{"formula": "trigonal As7 Ba2 Pd12", "sg": "P-3, No. 147", "xc": "r2SCAN", "N(E_F) [per eV per atom]": 0.58}
{"formula": "Sc3Pd2Al9", "sg": "Immm", "xc": "r2SCAN", "N(E_F) [per eV per atom]": 0.41}